Simulation summary

Calculations on 121Sb Mössbauer spectroscopy of Nd₃SbO₇ (Cmcm, no. 63) with r²SCAN yield a δ_IS (Sb, rel. to InSb) of 7.84 mm/s, a quadrupolar coupling constant at the Sb nucleus of -6.29 mm/s, a principal component of the electric field gradient at the antimony site of 14.3 ×10²¹ V/m² and a η_Q(Sb) of 0.29.